Calculated properties

crystal	symmetry	functional	remark	net magnetic moment [μB per formula unit]
Cu16Mg8Ge7IrTe32	C2	r²SCAN+rVV10	-	0.00
CoMn	Pm-3m	vdW-DF-cx	-	4.01
AlGaB2As4	I-4	r2SCAN	-	0.00
ZnRu4Cr3	Im-3m	r2SCAN	-	1.21
Al2FeO4 spinel	-	LAK	in its own antiferromagnetic order	0.00
Re2AlSi2	I4/mmm	r2SCAN	-	0.00
HgCu2GeSe2S2	C2	r2SCAN	-	0.00
Fe2NiSi	F-43m	r2SCAN	-	5.43
CoIr7	Fm-3m	HLE17	-	3.15
MnKRb2F5	P4/mbm	r2SCAN	another spin order may be lower	5.00
Al3ScC3	R-3m	r²SCAN+rVV10	-	0.00
FeC6O3SCl2	P-1	r²SCAN+rVV10	-	0.00
Sr2CoAuO	P4/mmm	r2SCAN	another spin order may be lower	0.98
MgZrFe4	F-43m	r2SCAN	-	7.89
NaFe4VO8	C2/m	r²SCAN+U	-	2.00
double perovskite MnSr2TeO6	P21/c	r²SCAN+U	-	0.00
Pb6CaSr	P4/mmm	r2SCAN	-	0.00
Mg4Y3	I4/mmm	r2SCAN	-	0.44
Pr4RuPt7	R-3m	r2SCAN	4f moments left out	0.00
Ni2La3Si2B12	I4/mmm	r2SCAN	-	0.00
CsRbS	F-43m	PBE	-	0.00
Li3Si	P63/mmc	r2SCAN	-	0.00
Mn5As2Se2	P3m1	r²SCAN+rVV10	the magnetic order is undecided	0.00
AlCr2Ta2C3	P63/mmc	r2SCAN	another spin order may be lower	2.98
rock-salt CoO	Fm-3m	r²SCAN+rVV10	in its own antiferromagnetic order	0.00
CrTiLi2Se4	P2/m	MN15-L	-	4.0
Sn4GeTe4Se	R3m	r²SCAN+rVV10	-	0.00
CuNiCr2	P4/mmm	HSE06	-	0.00
PtRb2I2Cl4	I4/mmm	r²SCAN+rVV10	-	0.00
NiAuO2	R-3m	GAM	-	0.97
Rh3Cr	Pm-3m	AM05	other calculations of this phase find no net moment	1.22
AlBiCl6	P-1	r²SCAN+rVV10	-	0.00